Simulation summary

Q: What does hybrid DFT (HSE06) give for monoclinic Bi2IrS4Br (space group C2/m)?
A: The computed monolayer band gap is 1.62 eV.

Q: What does hybrid DFT (HSE06) give for LaCeO2I2 (space group P4mm)?
A: The computed monolayer band gap is 3.61 eV.

Q: What does hybrid DFT (HSE06) give for monoclinic lithium fluorosulfonate (space group C2/m)?
A: The computed monolayer band gap is 8.05 eV.

Q: What does hybrid DFT (HSE06) give for triclinic C5H8LiNO4 (space group P1)?
A: The computed monolayer band gap is 6.05 eV.

Task: estimate the hybrid DFT (HSE06) result for tetragonal SrSnF4 (space group P4/nmm).
Answer: computed monolayer band gap 5.04 eV

Task: estimate the r²SCAN+rVV10 result for PdGeO4 (space group C2/m).
Answer: computed monolayer band gap 1.86 eV and computed monolayer direct band gap 2.24 eV